Computed values

[r²SCAN+rVV10] vacancy-ordered double perovskite Cs₂PdI₆: conventional cell volume = 1438 Å³, number of atoms in the cell = 36
[MACE-MPA-0 (machine-learned potential)] Au₂GeP₂ [No. 63]: conventional cell volume (20 atoms) = 402.5 Å³, volume per atom = 20.13 Å³
[LDA] Ti₂SiGe [No. 187]: conventional cell volume = 65.90 Å³, number of atoms in the cell = 4, volume per atom = 16.47 Å³
[PBEsol] Zn₄HgSeTe₄ [No. 82]: conventional cell volume = 556.2 Å³, number of formula units Z = 2
[PET-OMat-S (machine-learned potential)] InGaAlSb₃ [No. 156]: conventional cell volume (Z = 1) = 193.5 Å³
[r²SCAN+rVV10] KAuCl₂ [No. 166]: conventional cell volume (hexagonal axes) = 428.9 Å³, number of atoms in the cell = 12
[HSE06] BaV3O8 [P21/m]: conventional cell volume = 326.6 Å³, number of formula units Z = 2, volume per atom = 13.61 Å³
[HSE06] Rb₂KI₃Br₆ [No. 12]: conventional cell volume (24 atoms) = 943.8 Å³, volume per atom = 39.33 Å³
[r2SCAN] TaMoCo₃Si [No. 160]: conventional cell volume (hexagonal axes, Z = 3) = 221.4 Å³, volume per atom = 12.30 Å³
[r2SCAN] NiAu₂AgIn [No. 156]: conventional cell volume (5 atoms) = 91.54 Å³, volume per atom = 18.31 Å³
[rigid-ion Morse (force field)] BaCaSn₂O₆ [No. 44]: conventional cell volume = 267.2 Å³, number of formula units Z = 2
[r2SCAN] TlCu₂Te₂ [No. 139]: conventional cell volume = 250.1 Å³, number of atoms in the cell = 10